We ran DFT (r2SCAN) on Sn2SbAs [R-3m] and found that its net magnetic moment is 0.00 μB/formula unit. When lanthanum yttrium nickel telluride (LaYNi2Te5) [P2/m, monoclinic] is calculated with r2SCAN+rVV10, the net magnetic moment is 0.26 μB/formula unit. When lead platinum selenide (Pb2Pt3Se6) [P3m1, trigonal] is calculated with hybrid DFT (HSE06), the net magnetic moment is 0.00 μB/formula unit. We ran DFT-PBE on scandium nickel aluminum silicide (Sc3NiAl3Si2) [P-62m, hexagonal] and found that its net magnetic moment is 0.00 μB/formula unit. When intermetallic CaMnFeBi2 [I-4m2, tetragonal] is calculated with DFT-PBEsol (remark: another spin order may be lower), the net magnetic moment is 4.94 μB/formula unit. When barium indium telluride (BaIn2Te4) [Cccm, orthorhombic] is calculated with r2SCAN+rVV10, the net magnetic moment is 0.00 μB/formula unit. We ran r2SCAN+rVV10 on lithium tantalum oxide (Li2TaO3) [Immm, orthorhombic] and found that its net magnetic moment is 0.00 μB/formula unit. We ran optB86b-vdW on HgPoS2 [R-3m] and found that its net magnetic moment is 0.00 μB/formula unit. We ran DFT (r2SCAN) on lithium yttrium silicide (LiYSi) [P-6m2, hexagonal] and found that its net magnetic moment is 0.00 μB/formula unit. When barium strontium vanadium oxide (Ba2SrV2O8) [R3m, rhombohedral] is calculated with PBE+U, the net magnetic moment is 0.00 μB/formula unit. When NbReO4Cl4 [C2, monoclinic] is calculated with r2SCAN+rVV10, the net magnetic moment is 0.00 μB/formula unit. When scandium ruthenium iridium silicide (Sc6Ru8Ir8Si7) [Fm-3m, cubic] is calculated with DFT (r2SCAN), the net magnetic moment is 0.00 μB/formula unit.